| compound | space group | method | result |
|---|---|---|---|
| Hf4GeC3 | No. 194 | r2SCAN | E_hull 0.0 meV atom⁻¹; atomisation energy per atom 7.53 eV per atom; total density of states (TDOS) at EF 0.23 per eV per atom; bare linear specific-heat coefficient γb 4.32 mJ/(mol K²); ρ 12.04 g/cm3; DFT+SOC formation energy -1.013 eV per atom |
| Co2Zr3Sc | No. 26 | r2SCAN | E_hull 106 meV atom⁻¹; atomisation energy per atom 5.22 eV per atom; total density of states (TDOS) at EF 0.93 per eV per atom; bare linear specific-heat coefficient γb 13.08 mJ/(mol K²); ρ 6.34 g/cm3 |
| MnAuSn | F-43m | r2SCAN | E_hull 0.0 meV atom⁻¹; atomisation energy per atom 3.56 eV per atom; total density of states (TDOS) at EF 0.28 per eV per atom; bare linear specific-heat coefficient γb 1.95 mJ/(mol K²); ρ 9.64 g/cm3; DFT+SOC formation energy -0.283 eV per atom |
| Ga10Ru3Yb2 | No. 127 | r2SCAN | E_hull 14 meV atom⁻¹; atomisation energy per atom 3.94 eV per atom; total density of states (TDOS) at EF 0.71 per eV per atom; bare linear specific-heat coefficient γb 25.2 mJ/(mol K²); ρ 9.05 g/cm3; DFT+SOC formation energy -0.527 eV per atom |